Computed values

BrCl (Cmcm)
functional: HSE06
computed smallest direct gap: 3.08 eV
computed band-gap energy (incl. SOC): 2.95 eV

TeSe2 (C2)
functional: HSE06
computed smallest direct gap: 1.25 eV

C₂₂H₂₄Cl₂N₂O₄ (P1̄)
functional: HSE06
computed smallest direct gap: 2.63 eV
computed band-gap energy (incl. SOC): 2.63 eV

Cm(CO3)F (P-62m)
functional: HSE06
computed smallest direct gap: 6.51 eV
computed band-gap energy (incl. SOC): 5.86 eV

SnMnK₂Br₆ (R3̄)
functional: HSE06
computed smallest direct gap: 3.32 eV
computed band-gap energy (incl. SOC): 3.19 eV

GeS₂O₈ (C2/m)
functional: r2SCAN+rVV10
computed smallest direct gap: 4.56 eV

SnLiKSe₂ (C2/m)
functional: HSE06
computed smallest direct gap: 1.90 eV
computed band-gap energy (incl. SOC): 1.59 eV
computed minimum direct band gap with spin-orbit coupling: 1.85 eV

CeTlS₂Cl (P2₁/m)
functional: HSE06
computed smallest direct gap: 1.97 eV
computed band-gap energy (incl. SOC): 1.61 eV
computed minimum direct band gap with spin-orbit coupling: 1.82 eV

Tl3La2DyTe6 (C2/m)
functional: HSE06
remark: 4f levels left out
computed smallest direct gap: 1.85 eV

AlPdCuSrS₄ (I4̄)
functional: HSE06
computed smallest direct gap: 1.08 eV
computed band-gap energy (incl. SOC): 0.27 eV
density: 4.30 g cm⁻³
decomposition energy ΔEd (compound minus competing phases): 93 meV atom⁻¹

MnHfLiH₆ (F4̄3m)
functional: r2SCAN
computed smallest direct gap: 2.46 eV

WBi₂O₆ (Aea2)
functional: HSE06
computed smallest direct gap: 3.32 eV
computed band-gap energy (incl. SOC): 3.32 eV
computed minimum direct band gap with spin-orbit coupling: 3.32 eV

Zn₆Ag₄F₁₉ (C2)
functional: HSE06
computed smallest direct gap: 0.26 eV

MnFeO₃H (Pnnm)
functional: r2SCAN+U+rVV10
computed smallest direct gap: 1.08 eV

NbUAgO₆ (P3̄1c)
functional: HSE06
computed smallest direct gap: 2.93 eV
computed band-gap energy (incl. SOC): 2.67 eV
computed minimum direct band gap with spin-orbit coupling: 2.69 eV

Ba2GeP2 (P21/c)
functional: HSE06+D3
computed smallest direct gap: 1.17 eV
density: 4.86 g cm⁻³
decomposition energy ΔEd (compound minus competing phases): -23 meV atom⁻¹